Simulation summary

Crystal; Symmetry; Theory; Remark; Result
CuAuCl4; C2/c, #15; optB86b-vdW; -; "volume of the unit cell (Z = 4) 580.6 Å³; volume per atom 24.19 Å³"
Rh2PtIn; I4/mmm, #139; PBEsol; -; unit cell volume (Z = 2) 121.8 Å³
CuHgZn; Imma; r²SCAN+rVV10; -; "unit cell volume 181.8 Å³; number of atoms in the cell 12"
TiNb2Ru3; P4/mmm, #123; PBEsol; -; "volume of the conventional unit cell 90.00 Å³; number of formula units Z 1; volume per atom 15.00 Å³"
full-Heusler TiRu2Al; -; r2SCAN; -; "volume of the unit cell 221.7 Å³; number of atoms in the cell 16"
SnSi5N8; Pm, #6; PET-MAD-S 1.6 (machine-learned potential); -; volume of the unit cell (14 atoms) 158.2 Å³
B8 FeO; P63/mmc; r²SCAN+rVV10; -; "conventional cell volume 36.80 Å³; number of formula units Z 2"
Ce2Br2Cl3; C2/m, #12; r²SCAN+U; -; unit cell volume (14 atoms) 381.9 Å³
K5Ca2P3; I4/mmm, #139; PBEsol; -; conventional cell volume (20 atoms) 609.5 Å³
MgZnGeO4; Imma, #74; SevenNet-l3i5 (machine-learned potential); -; cell volume V (Z = 4) 296.9 Å³
manganese(II) phosphide (Mn3P2); P42/nmc, #137; r2SCAN; -; "unit cell volume (Z = 2) 182.9 Å³; volume per atom 18.29 Å³"
Al4SnSiTe2; I-4, #82; SevenNet-0 (machine-learned potential); -; "cell volume 466.9 Å³; number of formula units Z 2"
Y3GaAl2N6; P3m1; LDA; -; volume of the conventional unit cell (12 atoms) 166.8 Å³
CuAgCdSiS2Te2; C2, #5; PET-OMat-S (machine-learned potential); -; "unit cell volume 408.4 Å³; number of formula units Z 2; volume per atom 25.52 Å³"
La2ScTa; Pmm2, #25; MACE-MPA-0 (machine-learned potential); -; "unit cell volume 106.0 Å³; number of formula units Z 1"
ReMoSe4; Cmmm, #65; r2SCAN; -; "cell volume 253.9 Å³; number of atoms in the cell 12"
Cu2MnGeTe2S2; C2, #5; r2SCAN; -; "conventional cell volume 369.3 Å³; number of atoms in the cell 16"
ZnGe2O5; C2/c; r2SCAN; -; cell volume (32 atoms) 362.8 Å³
Li2CaC3; I4/mmm; r2SCAN; -; unit-cell volume (12 atoms) 136.9 Å³
A15 V3Ge; -; r2SCAN; -; "volume of the unit cell (8 atoms) 106.2 Å³; volume per atom 13.27 Å³"
Hf2MnIr; Fm-3m, #225; PBEsol; -; "unit-cell volume 257.1 Å³; number of formula units Z 4"
Zn2HfSiO6; R3; PBE; -; cell volume (hexagonal axes, Z = 3) 314.8 Å³
CaMnBi2; P4/nmm; PET-OMat-S (machine-learned potential); not the ground state; volume of the conventional unit cell (8 atoms) 223.0 Å³
Ba3SbP; P21/c, #14; r²SCAN+rVV10; -; "cell volume 790.4 Å³; number of formula units Z 4"
Sr12Au6In; Im-3, #204; r2SCAN; -; "cell volume V (38 atoms) 1381 Å³; volume per atom 36.33 Å³"
AuBrCl2; C2/c; rev-vdW-DF2; -; "cell volume V (Z = 4) 442.4 Å³; volume per atom 27.65 Å³"
TaZrC2; R-3m, #166; PBEsol; -; "volume of the conventional unit cell (hexagonal axes, 24 atoms) 282.2 Å³; volume per atom 11.76 Å³"
SrLaRu2Pb2; P4mm, #99; PBEsol; -; "unit cell volume 154.1 Å³; number of formula units Z 1; volume per atom 25.69 Å³"
WRe2I9; P21/m, #11; r²SCAN+rVV10; -; unit cell volume (24 atoms) 866.9 Å³
In2Au2Sn; P-3m1; MACE-MPA-0 (machine-learned potential); -; "conventional cell volume 123.3 Å³; number of atoms in the cell 5; volume per atom 24.66 Å³"
Na4OCl2; I4/mmm, #139; PBEsol; -; "volume of the unit cell (Z = 2) 277.1 Å³; volume per atom 19.79 Å³"
chromium monocarbide (CrC); Fm-3m, #225; r2SCAN; doubtful; "volume of the unit cell (Z = 4) 71.38 Å³; volume per atom 8.923 Å³"